Computed values

Calculations on ZnMn2S3 (Cmc2_1, #36) with r2SCAN meta-GGA yield a shear modulus of 22 GPa and a Young's modulus of 59 GPa.